With MACE-MPA-0 (machine-learned potential), we obtain for Ti<sub>2</sub>CuGa (I4/mmm, No. 139) a unit cell volume of 121.3 Å³ and a number of formula units Z of 2.
Calculations on chalcostibite CuSbS<sub>2</sub> with r²SCAN yield a cell volume (Z = 4) of 336.0 Å³ and a volume per atom of 21.00 Å³.
Calculations on C8H9BrN2O4 (P-1) with r2SCAN+rVV10 yield a cell volume (Z = 2) of 480.5 Å³.
With r²SCAN, we obtain for Th<sub>3</sub>Al<sub>2</sub>C<sub>2</sub> (I4/mmm, No. 139) a unit cell volume of 295.1 Å³ and a number of formula units Z of 2.
With HSE, we obtain for Co<sub>2</sub>Ni<sub>3</sub>Al<sub>3</sub> (P4/mmm, No. 123) a volume of the unit cell (Z = 1) of 89.90 Å³.
Calculations on SrGeO<sub>3</sub> (I4<sub>1</sub>/a, No. 88) with r²SCAN yield a cell volume (160 atoms) of 2149 Å³.
Calculations on KNbI<sub>3</sub>Cl<sub>3</sub> (R3m, No. 160) with r2SCAN+rVV10 yield a conventional cell volume (hexagonal axes) of 925.9 Å³ and a number of formula units Z of 3.
Calculations on KFe<sub>4</sub>Se<sub>4</sub> (Amm2, No. 38) with r2SCAN+rVV10 yield a conventional cell volume of 419.2 Å³, a number of atoms in the cell of 18 and a volume per atom of 23.29 Å³.
With r²SCAN, we obtain for LiSr<sub>3</sub>CdAsS<sub>3</sub> (R3m, No. 160) a unit cell volume (hexagonal axes, 27 atoms) of 685.5 Å³.
With MACE-MPA-0 (machine-learned potential), we obtain for VS<sub>2</sub> (P4<sub>2</sub>/mnm, No. 136) a volume of the unit cell (6 atoms) of 103.0 Å³ and a volume per atom of 17.16 Å³.
Calculations on ZrTiO<sub>4</sub> (P4/nbm, No. 125) with CHGNet 0.3.0 (machine-learned potential) yield a unit cell volume of 131.0 Å³ and a number of atoms in the cell of 12.
With r²SCAN, we obtain for PrCrB<sub>4</sub> (Pbam, No. 55) a volume of the conventional unit cell of 257.5 Å³ and a number of formula units Z of 4.
With r2SCAN+rVV10, we obtain for Tb<sub>3</sub>Si<sub>2</sub>S<sub>8</sub>I (C2/c, No. 15) a unit-cell volume (56 atoms) of 1248 Å³.
Calculations on WMoAl<sub>10</sub> (P312, No. 149) with SevenNet-l3i5 (machine-learned potential) yield a cell volume (12 atoms) of 185.7 Å³.
Calculations on B2 AlPt with PET-OMAD-S (machine-learned potential) yield a cell volume of 28.63 Å³, a number of atoms in the cell of 2 and a volume per atom of 14.32 Å³.
Calculations on Zr<sub>2</sub>InN (R-3m, No. 166) with r²SCAN yield a unit cell volume (hexagonal axes, Z = 3) of 209.7 Å³.
With GGA-PBEsol, we obtain for Sn<sub>3</sub>SiGe (Imma, No. 74) a volume of the unit cell of 580.6 Å³ and a number of formula units Z of 4.
Calculations on Hf<sub>6</sub>Ta<sub>2</sub>Si<sub>2</sub>GeC (C2, No. 5) with HSE yield a conventional cell volume (Z = 2) of 411.0 Å³.
With GGA-PBEsol, we obtain for InScO<sub>3</sub> (R32, No. 155) a unit cell volume (hexagonal axes) of 364.9 Å³ and a number of formula units Z of 6.
Calculations on B11 TiAg (P4/nmm, No. 129) with revTPSS yield a conventional cell volume of 66.84 Å³ and a number of atoms in the cell of 4.
With GGA-PBEsol, we obtain for Fe5Pd7 (P4/mmm) a volume of the conventional unit cell of 161.8 Å³ and a number of formula units Z of 1.
With rVV10, we obtain for CaCd<sub>3</sub>F<sub>4</sub>Cl<sub>4</sub> (Pm, No. 6) a volume of the unit cell (12 atoms) of 235.6 Å³.
With MACE-MPA-0 (machine-learned potential), we obtain for Y<sub>2</sub>TaBiO<sub>8</sub> (I-4m2, No. 119) a unit cell volume of 378.0 Å³ and a number of atoms in the cell of 24.
Calculations on B<sub>5</sub>AlN<sub>4</sub>P<sub>2</sub> (R3, No. 146) with rMS-RPBEl yield a cell volume V (hexagonal axes) of 326.6 Å³ and a number of atoms in the cell of 36.